Simulation summary

r2SCAN+rVV10 shifted to the HSE06 gap run on C₁₇H₁₂N₂O (P-1, No. 2) finished: calculated absorption threshold measured from the band-gap energy = 0.02 eV, optical absorption edge at 10 μm⁻¹ (direct transitions only) = 2.66 eV, direct contribution to the absorption coefficient at 589 nm = 0.00 per μm, maximum theoretical PV efficiency for a 0.5-micrometer-thick absorber (direct absorption only) = 9.6 %
r2SCAN shifted to the HSE06 gap run on Rb₂Gd₄Cu₄S₉ (C2/m, No. 12) finished: calculated absorption threshold measured from the band-gap energy = 0.88 eV, optical absorption edge at 10 μm⁻¹ (direct transitions only) = 3.01 eV, direct contribution to the absorption coefficient at 589 nm = 0.33 per μm, maximum theoretical PV efficiency for a 0.5-micrometer-thick absorber (direct absorption only) = 10.1 %
r2SCAN+rVV10 shifted to the HSE06 gap run on KUSe₃S (P2₁/m, No. 11) finished: calculated absorption threshold measured from the band-gap energy = 0.06 eV, optical absorption edge at 10 μm⁻¹ (direct transitions only) = 1.93 eV, direct contribution to the absorption coefficient at 589 nm = 20 per μm, maximum theoretical PV efficiency for a 0.5-micrometer-thick absorber (direct absorption only) = 28.0 %
r2SCAN+rVV10 shifted to the HSE06 gap run on LiPaSnS₄ (Imma, No. 74) finished: calculated absorption threshold measured from the band-gap energy = 0.39 eV, optical absorption edge at 10 μm⁻¹ (direct transitions only) = 2.35 eV, direct contribution to the absorption coefficient at 589 nm = 4.7 per μm, maximum theoretical PV efficiency for a 0.5-micrometer-thick absorber (direct absorption only) = 21.8 %
r2SCAN+rVV10 shifted to the HSE06 gap run on Rb₂Y₂UTe₆ (C2/m, No. 12) finished: calculated absorption threshold measured from the band-gap energy = 0.56 eV, optical absorption edge at 10 μm⁻¹ (direct transitions only) = 2.64 eV, direct contribution to the absorption coefficient at 589 nm = 0.70 per μm, maximum theoretical PV efficiency for a 0.5-micrometer-thick absorber (direct absorption only) = 12.7 %
r2SCAN+rVV10 shifted to the HSE06 gap run on Ba₃Bi₂Te₂S₄ (R-3m, No. 166) finished: calculated absorption threshold measured from the band-gap energy = 0.38 eV, optical absorption edge at 10 μm⁻¹ (direct transitions only) = 2.13 eV, direct contribution to the absorption coefficient at 589 nm = 7.0 per μm, maximum theoretical PV efficiency for a 0.5-micrometer-thick absorber (direct absorption only) = 23.5 %
r2SCAN+U shifted to the HSE06 gap run on Mn₃PaO₆ (P1, No. 1) finished: calculated absorption threshold measured from the band-gap energy = 0.10 eV, optical absorption edge at 10 μm⁻¹ (direct transitions only) = 2.68 eV, direct contribution to the absorption coefficient at 589 nm = 0.00 per μm, maximum theoretical PV efficiency for a 0.5-micrometer-thick absorber (direct absorption only) = 9.7 %
r2SCAN+rVV10 shifted to the HSE06 gap run on Fe₃Te₂Se (Cmm2, No. 35) finished: calculated absorption threshold measured from the band-gap energy = 0.27 eV, optical absorption edge at 10 μm⁻¹ (direct transitions only) = 1.97 eV, direct contribution to the absorption coefficient at 589 nm = 19 per μm, maximum theoretical PV efficiency for a 0.5-micrometer-thick absorber (direct absorption only) = 27.0 %
r2SCAN+rVV10 shifted to the HSE06 gap run on Ba3Hf2Se7 (I4/mmm) finished: calculated absorption threshold measured from the band-gap energy = 0.41 eV, optical absorption edge at 10 μm⁻¹ (direct transitions only) = 2.29 eV, direct contribution to the absorption coefficient at 589 nm = 5.5 per μm, maximum theoretical PV efficiency for a 0.5-micrometer-thick absorber (direct absorption only) = 17.8 %
r2SCAN+rVV10 shifted to the HSE06 gap run on LaBiS₃ (P2₁/c, No. 14) finished: calculated absorption threshold measured from the band-gap energy = 0.22 eV, optical absorption edge at 10 μm⁻¹ (direct transitions only) = 2.81 eV, direct contribution to the absorption coefficient at 589 nm = 0.00 per μm, maximum theoretical PV efficiency for a 0.5-micrometer-thick absorber (direct absorption only) = 11.9 %
r2SCAN shifted to the HSE06 gap run on TiPN₃ (P-1, No. 2) finished: calculated absorption threshold measured from the band-gap energy = 0.69 eV, optical absorption edge at 10 μm⁻¹ (direct transitions only) = 2.67 eV, direct contribution to the absorption coefficient at 589 nm = 0.00 per μm, maximum theoretical PV efficiency for a 0.5-micrometer-thick absorber (direct absorption only) = 10.6 %
r2SCAN+rVV10 shifted to the HSE06 gap run on Mg₂In₂Te₅ (P-3m1, No. 164) finished: calculated absorption threshold measured from the band-gap energy = 0.43 eV, optical absorption edge at 10 μm⁻¹ (direct transitions only) = 2.23 eV, direct contribution to the absorption coefficient at 589 nm = 7.1 per μm, maximum theoretical PV efficiency for a 0.5-micrometer-thick absorber (direct absorption only) = 23.3 %
r2SCAN shifted to the HSE06 gap run on Ba₄ZrOs₃O₁₂ (R-3m, No. 166) finished: calculated absorption threshold measured from the band-gap energy = 0.20 eV, optical absorption edge at 10 μm⁻¹ (direct transitions only) = 1.47 eV, direct contribution to the absorption coefficient at 589 nm = 2.9 per μm, maximum theoretical PV efficiency for a 0.5-micrometer-thick absorber (direct absorption only) = 25.8 %
r2SCAN+rVV10 shifted to the HSE06 gap run on CsKAs2P (Fmmm) finished: calculated absorption threshold measured from the band-gap energy = 0.17 eV, optical absorption edge at 10 μm⁻¹ (direct transitions only) = 1.57 eV, direct contribution to the absorption coefficient at 589 nm = 32 per μm, maximum theoretical PV efficiency for a 0.5-micrometer-thick absorber (direct absorption only) = 25.8 %
r2SCAN shifted to the HSE06 gap run on Gd₂Mn₃Sb₄S₁₂ (P-1, No. 2) finished: calculated absorption threshold measured from the band-gap energy = 0.35 eV, optical absorption edge at 10 μm⁻¹ (direct transitions only) = 2.51 eV, direct contribution to the absorption coefficient at 589 nm = 1.5 per μm, maximum theoretical PV efficiency for a 0.5-micrometer-thick absorber (direct absorption only) = 16.7 %
r2SCAN+rVV10 shifted to the HSE06 gap run on BiMnSe2I (C2/m) finished: calculated absorption threshold measured from the band-gap energy = 0.34 eV, optical absorption edge at 10 μm⁻¹ (direct transitions only) = 2.68 eV, direct contribution to the absorption coefficient at 589 nm = 0.00 per μm, maximum theoretical PV efficiency for a 0.5-micrometer-thick absorber (direct absorption only) = 12.6 %
r2SCAN+rVV10 shifted to the HSE06 gap run on SrBiCuSe₃ (P2₁/m, No. 11) finished: calculated absorption threshold measured from the band-gap energy = 0.66 eV, optical absorption edge at 10 μm⁻¹ (direct transitions only) = 2.82 eV, direct contribution to the absorption coefficient at 589 nm = 0.58 per μm, maximum theoretical PV efficiency for a 0.5-micrometer-thick absorber (direct absorption only) = 15.4 %
r2SCAN+rVV10 shifted to the HSE06 gap run on ScPSe₃S (P-1, No. 2) finished: calculated absorption threshold measured from the band-gap energy = 0.30 eV, optical absorption edge at 10 μm⁻¹ (direct transitions only) = 2.98 eV, direct contribution to the absorption coefficient at 589 nm = 0.88 per μm, maximum theoretical PV efficiency for a 0.5-micrometer-thick absorber (direct absorption only) = 17.0 %
r2SCAN+rVV10 shifted to the HSE06 gap run on C₁₅H₁₄O₂S (P-1, No. 2) finished: calculated absorption threshold measured from the band-gap energy = 0.03 eV, optical absorption edge at 10 μm⁻¹ (direct transitions only) = 3.02 eV, direct contribution to the absorption coefficient at 589 nm = 0.00 per μm, maximum theoretical PV efficiency for a 0.5-micrometer-thick absorber (direct absorption only) = 7.4 %
r2SCAN+U shifted to the HSE06 gap run on FeTiO₃ (Cmcm, No. 63) finished: calculated absorption threshold measured from the band-gap energy = 0.53 eV, optical absorption edge at 10 μm⁻¹ (direct transitions only) = 3.02 eV, direct contribution to the absorption coefficient at 589 nm = 0.00 per μm, maximum theoretical PV efficiency for a 0.5-micrometer-thick absorber (direct absorption only) = 3.2 %
r2SCAN+rVV10 shifted to the HSE06 gap run on C₁₅H₁₁N₃O₄S (P2₁, No. 4) finished: calculated absorption threshold measured from the band-gap energy = 0.02 eV, optical absorption edge at 10 μm⁻¹ (direct transitions only) = 3.69 eV, direct contribution to the absorption coefficient at 589 nm = 0.00 per μm, maximum theoretical PV efficiency for a 0.5-micrometer-thick absorber (direct absorption only) = 14.9 %
r2SCAN+rVV10 shifted to the HSE06 gap run on InTe (P-6m2, No. 187) finished: calculated absorption threshold measured from the band-gap energy = 0.26 eV, optical absorption edge at 10 μm⁻¹ (direct transitions only) = 2.69 eV, direct contribution to the absorption coefficient at 589 nm = 2.5 per μm, maximum theoretical PV efficiency for a 0.5-micrometer-thick absorber (direct absorption only) = 24.0 %
r2SCAN+rVV10 shifted to the HSE06 gap run on YInSe₃ (P2₁/m, No. 11) finished: calculated absorption threshold measured from the band-gap energy = 0.29 eV, optical absorption edge at 10 μm⁻¹ (direct transitions only) = 3.20 eV, direct contribution to the absorption coefficient at 589 nm = 0.026 per μm, maximum theoretical PV efficiency for a 0.5-micrometer-thick absorber (direct absorption only) = 14.2 %
r2SCAN shifted to the HSE06 gap run on Sc2S3 (Pnma) finished: calculated absorption threshold measured from the band-gap energy = 0.35 eV, optical absorption edge at 10 μm⁻¹ (direct transitions only) = 3.10 eV, direct contribution to the absorption coefficient at 589 nm = 0.00 per μm, maximum theoretical PV efficiency for a 0.5-micrometer-thick absorber (direct absorption only) = 7.7 %
r2SCAN shifted to the HSE06 gap run on chalcopyrite CuFeS₂ finished: calculated absorption threshold measured from the band-gap energy = 0.13 eV, optical absorption edge at 10 μm⁻¹ (direct transitions only) = 1.94 eV, direct contribution to the absorption coefficient at 589 nm = 43 per μm, maximum theoretical PV efficiency for a 0.5-micrometer-thick absorber (direct absorption only) = 25.8 %
r2SCAN+rVV10 shifted to the HSE06 gap run on TcHICl6 (P1) finished: calculated absorption threshold measured from the band-gap energy = 0.04 eV, optical absorption edge at 10 μm⁻¹ (direct transitions only) = 2.96 eV, direct contribution to the absorption coefficient at 589 nm = 0.00 per μm, maximum theoretical PV efficiency for a 0.5-micrometer-thick absorber (direct absorption only) = 11.2 %
r2SCAN+rVV10 shifted to the HSE06 gap run on NaPdPSe₄ (I4/mcm, No. 140) finished: calculated absorption threshold measured from the band-gap energy = 0.77 eV, optical absorption edge at 10 μm⁻¹ (direct transitions only) = 2.69 eV, direct contribution to the absorption coefficient at 589 nm = 0.00 per μm, maximum theoretical PV efficiency for a 0.5-micrometer-thick absorber (direct absorption only) = 9.1 %
r2SCAN shifted to the HSE06 gap run on Cu₆Hg₃Sb₄S₁₂ (R3, No. 146) finished: calculated absorption threshold measured from the band-gap energy = 0.03 eV, optical absorption edge at 10 μm⁻¹ (direct transitions only) = 1.79 eV, direct contribution to the absorption coefficient at 589 nm = 20 per μm, maximum theoretical PV efficiency for a 0.5-micrometer-thick absorber (direct absorption only) = 31.8 %
r2SCAN+rVV10 shifted to the HSE06 gap run on Al₂Se₅ (I4/m, No. 87) finished: calculated absorption threshold measured from the band-gap energy = 0.17 eV, optical absorption edge at 10 μm⁻¹ (direct transitions only) = 2.67 eV, direct contribution to the absorption coefficient at 589 nm = 0.00 per μm, maximum theoretical PV efficiency for a 0.5-micrometer-thick absorber (direct absorption only) = 11.0 %
r2SCAN+rVV10 shifted to the HSE06 gap run on RbBa₄P₃O (I4/mcm, No. 140) finished: calculated absorption threshold measured from the band-gap energy = 0.25 eV, optical absorption edge at 10 μm⁻¹ (direct transitions only) = 2.84 eV, direct contribution to the absorption coefficient at 589 nm = 1.2 per μm, maximum theoretical PV efficiency for a 0.5-micrometer-thick absorber (direct absorption only) = 18.4 %
r2SCAN shifted to the HSE06 gap + spin-orbit coupling run on PbPa2Se6 (P-31m) finished: calculated absorption threshold measured from the band-gap energy = 0.26 eV, optical absorption edge at 10 μm⁻¹ (direct transitions only) = 1.99 eV, direct contribution to the absorption coefficient at 589 nm = 15 per μm, maximum theoretical PV efficiency for a 0.5-micrometer-thick absorber (direct absorption only) = 25.3 %
r2SCAN+rVV10 shifted to the HSE06 gap run on RaCaMgAs2 (Cmc21) finished: calculated absorption threshold measured from the band-gap energy = 0.48 eV, optical absorption edge at 10 μm⁻¹ (direct transitions only) = 2.41 eV, direct contribution to the absorption coefficient at 589 nm = 2.7 per μm, maximum theoretical PV efficiency for a 0.5-micrometer-thick absorber (direct absorption only) = 21.0 %